{"compound": "MgCu6Al", "space_group": "P-6m2", "system": "Zn substituting for Al, 1 in 6", "method": "HSE06", "substitution energy [eV]": 0.49}
{"compound": "triclinic Cr(SO4)2", "space_group": "P1, triclinic", "method": "r2SCAN+U", "shear modulus [GPa]": 25.4, "Young's modulus [GPa]": 64.4, "Poisson ratio": 0.27, "density [g/cm³]": 2.88, "hydrostatic bulk modulus [GPa]": 46.2, "universal anisotropy index": 0.75}
{"compound": "orthorhombic SnPtO4", "space_group": "Fdd2, orthorhombic", "method": "PET-OMAD-S (machine-learned potential)", "volume [Å³/atom]": 11.4}
{"compound": "Na3ReF8", "space_group": "I4/mmm", "method": "r2SCAN", "energy of formation [eV/atom]": -2.72}